DFT results

Compound; Space group; Case; Method; Remark; Result
TaSi2–Si (110) interface, with N segregation; -; -; r²SCAN with HSE06 band edges; this method failed its lab check; "φBn 0.44 eV; φBp 0.68 eV"
tetragonal NaBH4; P42/nmc, #137; vacant H site; r²SCAN with HSE06 band edges; -; "(+/0) thermodynamic transition level above the valence band edge 4.01 eV; (+/0) thermodynamic transition level below the conduction band edge 3.60 eV; (0/-) thermodynamic transition level above the valence band edge 5.44 eV"
orthorhombic Ba2UTiTe7; Pnma, #62; -; r²SCAN+rVV10; -; "electric field gradient (EFG) Vzz at titanium nuclei -3.45 ×10²¹ V/m²; asymmetry parameter of the electric field gradient at Ti 0.21; Ti quadrupolar coupling constant CQ (absolute value) 20.6 MHz; highest ν_NQR(Ti) 4.40 MHz"
monoclinic ordered ZnTe0.5Se0.5(30-1) surface; Cm, #8; Zn3Te2Se2-terminated, with Zn beneath and, on the other side, Zn-terminated, with Zn3Te2Se2 beneath; r²SCAN+rVV10; -; "mean specific surface energy 0.49 J m⁻²; average tensile surface stress (τ11 + τ22)/2 0.4 N/m"
rhombohedral CdAl3(BO3)4; R32, #155; -; r2SCAN meta-GGA; -; "electric field gradient (EFG) Vzz at cadmium nuclei -2.05 ×10²¹ V/m²; asymmetry parameter of the electric field gradient at Cd 0.00; electric field gradient (EFG) Vzz at aluminum nuclei 0.86 ×10²¹ V/m²; asymmetry parameter of the electric field gradient at Al 0.31; Al quadrupolar coupling constant CQ (absolute value) 3.06 MHz; highest ν_NQR(Al) 0.900 MHz"
orthorhombic CsCdP3O9; Pnma, #62; -; r2SCAN meta-GGA; -; "electric field gradient (EFG) Vzz at cesium nuclei -6.91 ×10²¹ V/m²; asymmetry parameter of the electric field gradient at Cs 0.97; Cs quadrupolar coupling constant CQ (absolute value) 0.573 MHz; highest ν_NQR(Cs) 0.110 MHz; electric field gradient (EFG) Vzz at cadmium nuclei 1.14 ×10²¹ V/m²; asymmetry parameter of the electric field gradient at Cd 0.12"
rhombohedral NaSn2(PO4)3(11-26) surface; R-3, #148; -; r2SCAN meta-GGA; perhaps lowered by a distortion; surface formation energy 1.16 J m⁻²
Ni2Zn2Ge; P-3m1; wavelength: 555, thickness: 200; DFT (PBEsol); -; "colour coordinate b* 4; chroma 6; flat-surface solar absorptance 40 %; daylight transmittance at a film thickness of 200 nm 0.00 %; width of the hyperbolic energy window 0.00 eV; polarization contrast in reflectance at 555 nm 2 points"